Simulation summary

| Crystal | Symmetry | Theory | Remark | Result |
|---|---|---|---|---|
| ordered Cd$_{0.25}$Hg$_{0.75}$S | P-43m, no. 215 | HISS | - | volume of the unit cell (8 atoms) 202.6 Å³ |
| PtPd$_3$Zr$_4$Ge$_4$ | Pm, no. 6 | r2SCAN | - | unit cell volume 205.6 Å³; number of formula units Z 1; volume per atom 17.13 Å³ |
| Ru$_8$Nb | I4/mmm, no. 139 | PET-OMat-S (machine-learned potential) | - | unit cell volume (Z = 2) 257.7 Å³ |
| Sn$_3$ZrSe$_8$ | P2/m, no. 10 | rVV10 | doubtful: it relaxed to a cell whose proportions differ from the given one's by over 8% | conventional cell volume (12 atoms) 323.8 Å³ |
| Th3HfO8 | Pm-3m | r2SCAN | - | conventional cell volume (Z = 1) 163.8 Å³; volume per atom 13.65 Å³ |
| BiTlSe$_2$ | R3m, no. 160 | HSE06 | - | unit cell volume (hexagonal axes, Z = 3) 365.5 Å³; volume per atom 30.46 Å³ |
| HfSiO$_4$ | P4/nbm, no. 125 | HSE06 | - | conventional cell volume (12 atoms) 115.0 Å³ |
| GaAl3PAs3 | Cm | PBEsol | - | conventional cell volume 354.7 Å³; number of atoms in the cell 16 |